full-Heusler LiRhGa2 by r2SCAN -> unit cell volume 216.7 Å³, number of formula units Z 4
Sr26InO27 (Fm-3m) by r²SCAN0 -> unit cell volume 3644 Å³, number of formula units Z 4
W2MnFe (P4/mmm) by r2SCAN -> unit cell volume (4 atoms) 55.20 Å³
indium selenide In2Se3 (Imm2) by r2SCAN -> unit cell volume 300.6 Å³, number of formula units Z 2, volume per atom 30.06 Å³
calcium gold aluminum germanide Ca3AuAl3Ge2 (P-62m) by AM05 -> unit cell volume (Z = 1) 182.4 Å³, volume per atom 20.27 Å³
WFePtNi (P4mm) by PBE -> unit cell volume (4 atoms) 54.66 Å³
Rb2SeBr4 (I4/mmm) by LDA -> unit cell volume 482.8 Å³, number of formula units Z 2
ruthenium iridium telluride RuIrTe4 (P2/m) by r2SCAN -> unit cell volume (6 atoms) 142.6 Å³, volume per atom 23.76 Å³
Mg2Pt2ZnIn intermetallic (P-4m2) by r²SCAN+D3(BJ)-ATM -> unit cell volume (6 atoms) 117.4 Å³
potassium nickel oxide K3NiO2 (P4_2/mnm) by r2SCAN -> unit cell volume 253.0 Å³, number of formula units Z 2, volume per atom 21.08 Å³
Ba2SrSeO6 (Fm-3m) by PET-OMAD-S (machine-learned potential) -> unit cell volume (40 atoms) 580.4 Å³
ordered In0.25Ga0.125Al0.625N (P3m1) by PBE -> unit cell volume (16 atoms) 192.8 Å³, volume per atom 12.05 Å³
Sb2S3 (P-3m1) by optB88-vdW -> unit cell volume 128.8 Å³, number of formula units Z 1, volume per atom 25.76 Å³
lanthanum silver silicide LaAg3Si (I4mm) by BEEF-vdW -> unit cell volume (10 atoms) 221.7 Å³
InGa3AsSb3 (Amm2) by r2SCAN -> unit cell volume 460.2 Å³, number of formula units Z 2
Ga4Al2AsSb5 (P3m1) by r2SCAN -> unit cell volume (12 atoms) 336.7 Å³
ZnHfRuO6 (P321) by r2SCAN -> unit cell volume 302.9 Å³, number of atoms in the cell 27
TiRu2Al intermetallic (P4/mmm) by PBE -> unit cell volume 56.77 Å³, number of atoms in the cell 4
hafnium tin nitride Hf5SnN6 (C2/m) by PET-OMat-S (machine-learned potential) -> unit cell volume (Z = 2) 297.1 Å³, volume per atom 12.38 Å³
rubidium chromium bromide RbCrBr3 (P-1) by r²SCAN+U+rVV10 -> unit cell volume (10 atoms) 303.3 Å³
zirconium antimonide Zr3Sb (Pmmn) by r2SCAN -> unit cell volume 177.3 Å³, number of formula units Z 2, volume per atom 22.16 Å³
2H-CuScO2 (P63/mmc) by LDA -> unit cell volume 97.14 Å³, number of atoms in the cell 8, volume per atom 12.14 Å³
Zn3Ti2O7 (Cmc21) by r2SCAN -> unit cell volume (Z = 4) 488.6 Å³
PdAs2O6 (P-31m) by PET-MAD-S 1.6 (machine-learned potential) -> unit cell volume (Z = 1) 94.90 Å³